Simulation summary

When Al2Te4O11 in P21/c is calculated with r2SCAN, the mean net atomic charge of Al from Bader analysis is 2.60 e, the mean net atomic charge of Te from Bader analysis is 2.43 e and the mean net atomic charge of O from Bader analysis is -1.36 e.

When FeRh5Zn2B2 in P4/mbm is calculated with r2SCAN, the mean net atomic charge of Fe from Bader analysis is 0.62 e, the mean net atomic charge of Rh from Bader analysis is -0.43 e, the mean net atomic charge of Zn from Bader analysis is 0.66 e and the mean net atomic charge of B from Bader analysis is 0.10 e.

We ran r2SCAN on LaRhAsN in P4/nmm and found that its mean net atomic charge of La from Bader analysis is 1.76 e, its mean net atomic charge of Rh from Bader analysis is -0.34 e, its mean net atomic charge of As from Bader analysis is 0.24 e and its mean net atomic charge of N from Bader analysis is -1.65 e.

We ran r2SCAN on BaCu4Sb2 in R-3m and found that its mean net atomic charge of Ba from Bader analysis is 1.21 e, its mean net atomic charge of Cu from Bader analysis is 0.02 e and its mean net atomic charge of Sb from Bader analysis is -0.63 e.

We ran r2SCAN+rVV10 on C13H13NO3S in P-1 and found that its mean net atomic charge of C from Bader analysis is 0.07 e, its mean net atomic charge of H from Bader analysis is 0.11 e, its mean net atomic charge of O from Bader analysis is -1.33 e, its mean net atomic charge of N from Bader analysis is -1.43 e and its mean net atomic charge of S from Bader analysis is 3.13 e.

When NiPt5Al2 in Pbam is calculated with r2SCAN, the mean net atomic charge of Ni from Bader analysis is 0.30 e, the mean net atomic charge of Pt from Bader analysis is -0.93 e and the mean net atomic charge of Al from Bader analysis is 2.17 e.

When ScPd3Ga2 in P63/mmc is calculated with r2SCAN, the mean net atomic charge of Sc from Bader analysis is 1.70 e, the mean net atomic charge of Pd from Bader analysis is -0.81 e and the mean net atomic charge of Ga from Bader analysis is 0.36 e.

We ran r2SCAN on Ba4PtGa4 in P42/nmc and found that its mean net atomic charge of Ba from Bader analysis is 1.08 e, its mean net atomic charge of Pt from Bader analysis is -1.43 e and its mean net atomic charge of Ga from Bader analysis is -0.72 e.

We ran r2SCAN on MnGa2Al6 in P-62m and found that its mean net atomic charge of Mn from Bader analysis is -1.49 e, its mean net atomic charge of Ga from Bader analysis is -1.56 e and its mean net atomic charge of Al from Bader analysis is 0.77 e.

We ran r2SCAN on Dy4RhIn in F-43m and found that its mean net atomic charge of Dy from Bader analysis is 0.99 e, its mean net atomic charge of Rh from Bader analysis is -2.42 e and its mean net atomic charge of In from Bader analysis is -1.50 e.

When CsPb2F7 in Cmmm is calculated with r2SCAN, the mean net atomic charge of Cs from Bader analysis is 0.94 e, the mean net atomic charge of Pb from Bader analysis is 2.04 e and the mean net atomic charge of F from Bader analysis is -0.72 e.

We ran r2SCAN+rVV10 on Sc6Bi5Sb in C2/m and found that its mean net atomic charge of Sc from Bader analysis is 1.55 e, its mean net atomic charge of Bi from Bader analysis is -1.53 e and its mean net atomic charge of Sb from Bader analysis is -1.66 e.

We ran r2SCAN on HfCu6Zn6 in Immm and found that its mean net atomic charge of Hf from Bader analysis is 1.63 e, its mean net atomic charge of Cu from Bader analysis is -0.28 e and its mean net atomic charge of Zn from Bader analysis is 0.01 e.

When Ta4NbRh in Cmmm is calculated with r2SCAN, the mean net atomic charge of Ta from Bader analysis is 0.35 e, the mean net atomic charge of Nb from Bader analysis is 0.09 e and the mean net atomic charge of Rh from Bader analysis is -1.51 e.

When TaNbAuC in R3m is calculated with r2SCAN, the mean net atomic charge of Ta from Bader analysis is 1.64 e, the mean net atomic charge of Nb from Bader analysis is 1.36 e, the mean net atomic charge of Au from Bader analysis is -1.02 e and the mean net atomic charge of C from Bader analysis is -1.97 e.

We ran r2SCAN on Ca2Y3Mg2 in Cmmm and found that its mean net atomic charge of Ca from Bader analysis is 0.89 e and its mean net atomic charge of Mg from Bader analysis is -1.42 e.

When ZrIn2Al in I-4m2 is calculated with r2SCAN, the mean net atomic charge of Zr from Bader analysis is 1.13 e, the mean net atomic charge of In from Bader analysis is -0.57 e and the mean net atomic charge of Al from Bader analysis is 0.02 e.

We ran r2SCAN+rVV10 on Ba2MgPd3Sb4 in P-4m2 and found that its mean net atomic charge of Ba from Bader analysis is 1.28 e, its mean net atomic charge of Mg from Bader analysis is 1.55 e, its mean net atomic charge of Pd from Bader analysis is -0.67 e and its mean net atomic charge of Sb from Bader analysis is -0.53 e.

When La3Ru4P4 in Immm is calculated with r2SCAN, the mean net atomic charge of La from Bader analysis is 1.53 e, the mean net atomic charge of Ru from Bader analysis is -0.42 e and the mean net atomic charge of P from Bader analysis is -0.72 e.

When Ca2HgUS6 in R3 is calculated with r2SCAN+rVV10, the mean net atomic charge of Ca from Bader analysis is 1.53 e, the mean net atomic charge of Hg from Bader analysis is 0.62 e, the mean net atomic charge of U from Bader analysis is 2.20 e and the mean net atomic charge of S from Bader analysis is -0.98 e.

When Ta2MnFeIr2Zn2 in P-4m2 is calculated with r2SCAN, the mean net atomic charge of Ta from Bader analysis is 1.24 e, the mean net atomic charge of Mn from Bader analysis is 0.41 e, the mean net atomic charge of Fe from Bader analysis is 0.03 e, the mean net atomic charge of Ir from Bader analysis is -1.67 e and the mean net atomic charge of Zn from Bader analysis is 0.21 e.

We ran r2SCAN on Pd12Au3Sb in P4/mmm and found that its mean net atomic charge of Pd from Bader analysis is -0.02 e, its mean net atomic charge of Au from Bader analysis is -0.17 e and its mean net atomic charge of Sb from Bader analysis is 0.72 e.

When Ag3In in Pmm2 is calculated with r2SCAN, the mean net atomic charge of Ag from Bader analysis is -0.12 e and the mean net atomic charge of In from Bader analysis is 0.37 e.

When BaPt2Zn4 in P42/mnm is calculated with r2SCAN, the mean net atomic charge of Ba from Bader analysis is 1.28 e, the mean net atomic charge of Pt from Bader analysis is -1.19 e and the mean net atomic charge of Zn from Bader analysis is 0.28 e.

We ran r2SCAN on AlCr2VS6 in R3 and found that its mean net atomic charge of Al from Bader analysis is 2.37 e, its mean net atomic charge of Cr from Bader analysis is 1.41 e, its mean net atomic charge of V from Bader analysis is 1.56 e and its mean net atomic charge of S from Bader analysis is -1.12 e.

We ran r2SCAN on Sr2Cu4SnSb3 in P-4m2 and found that its mean net atomic charge of Sr from Bader analysis is 1.41 e, its mean net atomic charge of Cu from Bader analysis is -0.17 e, its mean net atomic charge of Sn from Bader analysis is -0.10 e and its mean net atomic charge of Sb from Bader analysis is -0.68 e.

We ran r2SCAN on Ag2V3SbS6 in Amm2 and found that its mean net atomic charge of Ag from Bader analysis is 0.26 e, its mean net atomic charge of V from Bader analysis is 1.44 e, its mean net atomic charge of Sb from Bader analysis is 0.31 e and its mean net atomic charge of S from Bader analysis is -0.86 e.

We ran r2SCAN+U on ThNp2F11 in Ibam and found that its mean net atomic charge of Th from Bader analysis is 3.09 e, its mean net atomic charge of Np from Bader analysis is 2.68 e and its mean net atomic charge of F from Bader analysis is -0.77 e.

When Hf2V3Pt in R-3m is calculated with r2SCAN, the mean net atomic charge of Hf from Bader analysis is 1.27 e, the mean net atomic charge of V from Bader analysis is 0.02 e and the mean net atomic charge of Pt from Bader analysis is -2.61 e.

We ran r2SCAN on YNi2Cu3 in P6/mmm and found that its mean net atomic charge of Y from Bader analysis is 1.72 e, its mean net atomic charge of Ni from Bader analysis is -0.43 e and its mean net atomic charge of Cu from Bader analysis is -0.29 e.

We ran r2SCAN+U on double perovskite Sr2NiUO6 and found that its mean net atomic charge of Sr from Bader analysis is 1.63 e, its mean net atomic charge of Ni from Bader analysis is 1.36 e, its mean net atomic charge of U from Bader analysis is 2.90 e and its mean net atomic charge of O from Bader analysis is -1.25 e.

When LiEuB3S6 in Cc is calculated with r2SCAN, the mean net atomic charge of Li from Bader analysis is 0.90 e, the mean net atomic charge of Eu from Bader analysis is 1.56 e, the mean net atomic charge of B from Bader analysis is 1.78 e and the mean net atomic charge of S from Bader analysis is -1.30 e.